[AK13] FeTlO3 (R-3): spectral reflectance at 589 nm = 38.60 %, 589 nm refractive index = 2.716, extinction coefficient k at 589 nm = 1.971, 193 nm refractive index = 1.196, extinction coefficient k at 193 nm = 1.571
[r²SCAN] PbPtPdYb (P4/mmm, No. 123), 3/3 superlattice: spectral reflectance at 589 nm = 67.96 %, 589 nm refractive index = 1.876, extinction coefficient k at 589 nm = 3.892, 193 nm refractive index = 1.219, extinction coefficient k at 193 nm = 1.770
[GGA-PBEsol] GaFe₆Ge (P6̄m2, No. 187), (0001) in-plane biaxial strain of -3%: spectral reflectance at 589 nm = 62.35 %, 589 nm refractive index = 3.053, 193 nm refractive index = 1.892
[HSE] ZnO (P3m1, No. 156), (0001) in-plane biaxial strain of +1.2%: spectral reflectance at 589 nm = 11.74 %, 589 nm refractive index = 2.043, extinction coefficient k at 589 nm = 0.000, 193 nm refractive index = 1.895, extinction coefficient k at 193 nm = 0.349; vs experiment: unstrained ZnO (wurtzite, P63mc): refractive index 2.008 (one of two listed values)
[r²SCAN] HgCdOTe (P4̄, No. 81), 2/2 superlattice: spectral reflectance at 589 nm = 32.10 %, 589 nm refractive index = 2.872, extinction coefficient k at 589 nm = 1.388, 193 nm refractive index = 1.755, extinction coefficient k at 193 nm = 1.768
[mBEEF] PtScNS (P4/mmm, No. 123) (remark: doubtful): spectral reflectance at 589 nm = 51.09 %, extinction coefficient k at 589 nm = 2.549
[r2SCAN+rVV10] Rh₃W (P6₃/mmc, No. 194): spectral reflectance at 589 nm = 63.82 %, 589 nm refractive index = 5.641, extinction coefficient k at 589 nm = 4.273, 193 nm refractive index = 0.968, extinction coefficient k at 193 nm = 2.588
[r²SCAN] anti-CdI2-type Ta₂C, under +2.25% shear between [11̄00] and [0001]: spectral reflectance at 589 nm = 51.52 %, 589 nm refractive index = 3.561, extinction coefficient k at 589 nm = 2.929, 193 nm refractive index = 2.114, extinction coefficient k at 193 nm = 2.198
[GGA-PBEsol] RuB (P-6m2), at 1.5 GPa: spectral reflectance at 589 nm = 44.56 %, 589 nm refractive index = 3.597, extinction coefficient k at 589 nm = 2.196, 193 nm refractive index = 2.350, extinction coefficient k at 193 nm = 2.057
[r2SCAN+D3(BJ)] C₂H₃HgClN (P2₁/m, No. 11): spectral reflectance at 589 nm = 8.017 %, 589 nm refractive index = 1.782, extinction coefficient k at 589 nm = 0.100, 193 nm refractive index = 1.846, extinction coefficient k at 193 nm = 1.030
[r²SCAN] TaP (I41md): spectral reflectance at 589 nm = 47.41 %, 589 nm refractive index = 4.088, 193 nm refractive index = 2.592, extinction coefficient k at 193 nm = 2.552
[GGA-PBEsol] AlHf₄C₃ (P6₃/mmc, No. 194): spectral reflectance at 589 nm = 47.55 %, 589 nm refractive index = 2.999, extinction coefficient k at 589 nm = 2.623, 193 nm refractive index = 1.937, extinction coefficient k at 193 nm = 1.766
[GGA-PBEsol] RhCoRu₆ (Pm3̄, No. 200): spectral reflectance at 589 nm = 79.58 %, 589 nm refractive index = 1.940, extinction coefficient k at 589 nm = 5.419, 193 nm refractive index = 0.733, extinction coefficient k at 193 nm = 2.477
[GGA-PBEsol] In3B3As4Sb2 (P3m1): spectral reflectance at 589 nm = 37.27 %, 589 nm refractive index = 3.593, extinction coefficient k at 589 nm = 1.347, 193 nm refractive index = 1.010, extinction coefficient k at 193 nm = 2.524
[GGA-PBEsol] NiPd₄Fe₄Mn (P4mm, No. 99): spectral reflectance at 589 nm = 63.35 %, extinction coefficient k at 589 nm = 3.986, 193 nm refractive index = 1.009, extinction coefficient k at 193 nm = 1.853
[BEEF-vdW] HNiSe₂ (Pmn2₁, No. 31): spectral reflectance at 589 nm = 49.06 %, 589 nm refractive index = 2.097, extinction coefficient k at 589 nm = 2.622, 193 nm refractive index = 1.764, extinction coefficient k at 193 nm = 0.859
[OFR2] PdNb₅ (P4/mmm, No. 123): spectral reflectance at 589 nm = 65.23 %, 589 nm refractive index = 2.863, extinction coefficient k at 589 nm = 4.244, 193 nm refractive index = 0.817, extinction coefficient k at 193 nm = 2.731
[TPSS] Al₅W₂Ti (P4/mmm, No. 123): spectral reflectance at 589 nm = 57.05 %, 589 nm refractive index = 4.364, extinction coefficient k at 589 nm = 3.445, 193 nm refractive index = 1.969, extinction coefficient k at 193 nm = 3.008
[GGA-PBEsol] SnPTe₃ (P2₁/m, No. 11): spectral reflectance at 589 nm = 59.55 %, 589 nm refractive index = 4.141, extinction coefficient k at 589 nm = 3.811, 193 nm refractive index = 0.876, extinction coefficient k at 193 nm = 2.061